Computed values

## Ba2CaWN4 in Fddd, no. 70
HSE06 results
calculated minimum direct band gap: 2.90 eV
calculated band gap in the presence of spin-orbit coupling: 2.87 eV
calculated direct band gap with SOC: 2.90 eV

## Li2Ba6NF11 in P-3m1, no. 164
HSE06 results
calculated energy gap: 2.8 eV

## CaMg2AsP in P3m1
r2SCAN results
largest component of the Pockels tensor: 0.74 pm/V
largest product of the cubed refractive index and the Pockels coefficient: 15.2 pm/V
maximum electro-optic figure of merit n³r/ε (ε along the field): 0.99 pm/V

## AgZnFeF6 in P-31c, no. 163
r²SCAN+U shifted to the HSE06 gap results
ordinary index no at 589 nm (E ⊥ c): 1.63
refractive index along the c axis at 589 nm: 1.62

## Cs2SrCdSb2 in Pmc2_1, no. 26
r²SCAN+rVV10 results
energy above the ground-state hull: 1 meV/atom
E_coh per atom: 2.50 eV atom⁻¹
crystallographic density Dx: 5.30 g/cc
formation energy with SOC: -0.769 eV atom⁻¹

## CaLaPd2As2 in P-3m1, no. 164
vdW-DF-cx results
remark: without LO-TO splitting
highest Γ-point phonon frequency: 230 cm-1

## PuCdBiSb in Pmmm, no. 47
r²SCAN+rVV10 results
absolute value of the spin moment μS at the Pu site (SOC included): 5.04 μ_B

## ordered Sc0.8In0.2N in Immm, no. 71
SevenNet-0 (machine-learned potential) results
formation enthalpy: -1.5 eV atom⁻¹

## ZrNi15Ge4 in P4/mmm, no. 123
r2SCAN results
Zr-4d N(EF) per eV per Zr atom: 0.14
Ni-3d N(EF) per eV per Ni atom: 0.57
Ge-4s N(EF) per eV per Ge atom: 0.023
Ge-4p N(EF) per eV per Ge atom: 0.12

## MgCdBeZnS4 in I-4, no. 82
PET-OMAD-S (machine-learned potential) results
formation enthalpy: -1.0 eV atom⁻¹

## ordered In0.4Al0.6Sb in Imm2, no. 44
HISS results
calculated energy gap: 1.7 eV

## alpha-Cd3P2 in P42/nmc
r2SCAN results
Cd–P nearest-neighbor distance: 2.52 Å

## CrIr3 in Pm-3m, (100) surface, ending in 2 Ir over CrIr
r2SCAN results
E_vac − EF: 5.3 eV

## C16H11MnN4O3 in P-1, no. 2
r²SCAN+rVV10 results
splitting of the top two valence bands: 0.02 eV

## LaScAg2Sn2 in P3m1, no. 156
r2SCAN results
interband ε2 at 3 eV: 13
interband ε2 at 5 eV: 10

## NpO3F2 in C2/m, no. 12
HSE06 results
calculated energy gap: 2.2 eV

## Ti4C2SbSe in P-6m2, no. 187
r2SCAN results
shear modulus: 87.2 GPa
elastic modulus: 221 GPa
Poisson ratio: 0.27
crystallographic density Dx: 6.09 g/cc
bulk modulus (K): 158 GPa
universal anisotropy index (5G_V/GR + KV/KR − 6): 0.37

## amorphous indium gallium zinc oxide (Ga/(In+Ga+Zn) = 0.22, Zn/(In+Ga+Zn) = 0.16)
r²SCAN with HSE06's shift results
remark: a learned potential made the glass
refractive index at a wavelength of 633 nm: 2.076

## Gd2Os in I4/mmm, no. 139
r2SCAN results
mean formation energy of a set of vacancies: 1.97 eV

## AlPS4 in P222, electrons
HSE06 with spin–orbit coupling results
Seebeck coefficient S at T = 300 K and doping concentration 1e+18 cm⁻³: -665 uV/K
Seebeck coefficient S at T = 300 K and doping concentration 1e+19 cm⁻³: -467 uV/K
Seebeck coefficient S at T = 300 K and doping concentration 1e+20 cm⁻³: -273 uV/K
Seebeck coefficient S at T = 300 K and doping concentration 1e+21 cm⁻³: -94 uV/K

## EuAu in Cmcm, no. 63, +1.6% biaxial strain in the (001) plane
r2SCAN results
total magnetic moment per atom: 3.6 μ_B/atom

## a-Si0.69La0.25Zr0.06O1.88
r²SCAN+rVV10 results
remark: a learned potential made the glass; this method failed its lab check; its conductivities tend to be low
Allen-Feldman thermal conductivity at 600 K: 0.809 W/(m·K)

## C14H24Ag2F4O4S4 in P-1, no. 2
r²SCAN+rVV10 results
average Ag Bader charge: 0.50 e
average H Bader charge: 0.07 e
average C Bader charge: 0.36 e
average O Bader charge: -1.25 e
average S Bader charge: 0.02 e
average F Bader charge: -0.68 e

## IrAsS in Pca2_1, no. 29
r2SCAN results
elastic stiffness C44: 102 GPa
elastic stiffness C55: 99.0 GPa
elastic stiffness C66: 102 GPa